First-principles data

crystal	space group	theory	remark	result
SmGd3Al4O12	Pm	r2SCAN	without scattering by spins	κ$_{ph}$,a (300 K, r2SCAN BTE) 10.52 W/(m·K); component of the lattice thermal conductivity tensor along b at 300 K (DFT-r2SCAN, BTE) 9.44 W/(m·K); r2SCAN BTE lattice thermal conductivity along c at 300 K 8.81 W/(m·K); isotope-pure κ$_{ph}$ at T = 300 K, averaged over directions (BTE, r2SCAN) 9.65 W/(m·K); maximum directional lattice thermal conductivity at 300 K from the Boltzmann transport equation with r2SCAN 10.52 W/(m·K)
N$_{3}$SrW	P1	r2SCAN	-	κ$_{ph}$,a (300 K, r2SCAN BTE) 9.44 W/(m·K); component of the lattice thermal conductivity tensor along b at 300 K (DFT-r2SCAN, BTE) 5.26 W/(m·K); r2SCAN BTE lattice thermal conductivity along c at 300 K 5.15 W/(m·K); r2SCAN BTE mean free path Λ$_{50}$ at 50% thermal conductivity accumulation at 300 K 33.3 nm; isotope-pure κ$_{ph}$ at T = 300 K, averaged over directions (BTE, r2SCAN) 6.97 W/(m·K); proportion of heat-carrying phonon scattering due to four-phonon interactions in an r2SCAN BTE calculation at 300 K 7.5 %